DFT results

According to DFT (r2SCAN), tetragonal Pt₅InTe (P4/mmm, tetragonal) has a D(E_F) with spin-orbit interaction of 0.48 per eV per atom.
According to r2SCAN+rVV10, rhombohedral Rb₄ScPu₃S₈ (R-3m, rhombohedral) has a Rb 4p PDOS per atom integrated over occupied states of 6.0, a DOS-weighted average of E − E_VBM over occupied Rb 4p states of -11.75 eV, a Sc 3d PDOS per atom integrated over occupied states of 1.5, a Pu 6d PDOS per atom integrated over occupied states of 2.0, a Pu 5f PDOS per atom integrated over occupied states of 5.3 and a DOS-weighted average of E − E_VBM over occupied Pu 5f states of -0.78 eV.
According to r2SCAN + spin-orbit coupling, n-type carriers in orthorhombic Ta₂Ni₃S₈ (Pbam, orthorhombic) (remark: The undoped crystal's own electrons and holes change the coefficient by 10 μV/K or more up to 10¹⁸ per cm³ at 600 K and up to 10¹⁹ at 900 K, and the second set's often at heavier doping and lower temperature too. Those values hang on the gap, and on giving electrons and holes the same relaxation time. r2SCAN usually makes a gap too narrow) has a max. power factor/τ (T = 300 K) of 17 ×10¹⁰ W/(m K² s), a max. power factor/τ (T = 600 K) of 35 ×10¹⁰ W/(m K² s) and a max. power factor/τ (T = 900 K) of 46 ×10¹⁰ W/(m K² s).
At the r2SCAN+rVV10 level, Pm-3m ScAl3(111) on Fddd TiGe2(010) shows a work per unit area to separate the interface into two free surfaces of 2.23 J m⁻², a shortest interatomic distance across the interface of 2.48 angstrom and a contact potential across the interface of -0.31 eV.
At the rev-vdW-DF2 level, monoclinic N2O4 (P21/c) shows an enthalpy of formation of -0.3 eV per atom.
According to DFT (r2SCAN), tetragonal LaPt₃As (P4/nmm, tetragonal) has an atomic volume of 19 Å3/atom.
According to r2SCAN+U, Sr2Co(SeO3)3 (P-1) has a theoretical direct band gap of 3.55 eV.
At the hybrid DFT (HSE06) level, C8H5N4NaO4 (P-1) shows a theoretical direct band gap of 2.45 eV and a theoretical E_g^SOC of 2.43 eV.
At the r2SCAN+rVV10 level, C15H15NO6S (P-1) shows an electron effective mass at 6° from the a axis of 4.2 m0 and an effective electron mass at 19° to the b* axis of 16 m0.
At the r2SCAN + spin-orbit coupling level, holes in Bi(HSeO3)(SeO3) (Cc) shows a Seebeck coefficient at 900 K and a carrier concentration of 1e+18 cm⁻³ of 815 μV/K, a Seebeck coefficient at 900 K and a carrier concentration of 1e+19 cm⁻³ of 616 μV/K, a Seebeck coefficient at 900 K and a carrier concentration of 1e+20 cm⁻³ of 418 μV/K and a Seebeck coefficient at 900 K and a carrier concentration of 1e+21 cm⁻³ of 221 μV/K.
At the DFT (r2SCAN) level, Ba2Al2Sn5 (P4/mmm) shows an optical absorption per unit volume of a small spherical particle in water between 400 and 700 nm of 15 μm²/μm³ and an optical absorption per unit volume of a small spherical particle in water between 700 and 1350 nm of 3.2 μm²/μm³.
According to DFT (r2SCAN), the (111) surface plane of Heusler Ru₂VGa (top layer a half layer of Ga, then Ru) has a surface formation energy of 3.2 J m⁻².
According to DFT (r2SCAN), monoclinic TiFe₂Pd₈ (C2/m, monoclinic) has an EFG tensor eigenvalue V_zz for Ti of -0.90 ×10²¹ V/m², a titanium electric field gradient (EFG) asymmetry parameter of 0.60, a magnitude of C_Q(Ti) of 5.35 MHz, a frequency of the uppermost Ti NQR line of 1.10 MHz, an EFG tensor eigenvalue V_zz for Fe of 1.20 ×10²¹ V/m² and an iron electric field gradient (EFG) asymmetry parameter of 0.31.
At the HSE06 + spin-orbit coupling level, In0.25Al0.75As0.3125P0.6875/Al0.5625Ga0.4375As on GaAs(001) shows a CBO (Al₀.₅₆₂₅Ga₀.₄₃₇₅As − In₀.₂₅Al₀.₇₅As₀.₃₁₂₅P₀.₆₈₇₅) of 0.307 eV, a VBO (In₀.₂₅Al₀.₇₅As₀.₃₁₂₅P₀.₆₈₇₅ − Al₀.₅₆₂₅Ga₀.₄₃₇₅As) of -0.379 eV, a theoretical band gap of In₀.₂₅Al₀.₇₅As₀.₃₁₂₅P₀.₆₈₇₅ of 2.029 eV and a theoretical band gap of Al₀.₅₆₂₅Ga₀.₄₃₇₅As of 1.956 eV.
At the DFT (r2SCAN) level, tetragonal Sr₂In₅Ga₃ (P-4m2, tetragonal) shows an average atomic basin volume of strontium from Bader analysis of 21.6 Å3, an average atomic basin volume of indium from Bader analysis of 28.9 Å3 and an average atomic basin volume of gallium from Bader analysis of 24.2 Å3.
According to DD-RSH-CAM, a Si-for-Al substitution (SiAl) in cubic GaAl₃As₄ (P-43m, cubic) has a (+/0) level relative to the valence band maximum of 2.09 eV and a (+/0) level's depth below the conduction band minimum of 0.02 eV.